DFT results

ScFe2Sr3O9 (P-3m1) by r2SCAN -> mean field temperature 373 K, Curie Weiss temperature 373 K, magnon bandwidth 123 meV
In5Y3 (Cmcm) by r2SCAN -> nearest neighbours (In–In) 3.00 Å, nearest neighbours (Y–In) 3.09 Å
BiLa6As2Te3 (C2/m) by r2SCAN+rVV10 -> states at the Fermi level per eV per atom of its element (Te 5s) 0.002, states at the Fermi level per eV per atom of its element (Te 5p) 0.063
chromic anhydride (Ama2), mobile holes (h⁺) by HSE06 with spin–orbit coupling -> highest power factor over relaxation time (300 K) 24 ×10¹⁰ W/(m K² s), highest power factor over relaxation time (600 K) 42 ×10¹⁰ W/(m K² s), highest power factor over relaxation time (900 K) 51 ×10¹⁰ W/(m K² s)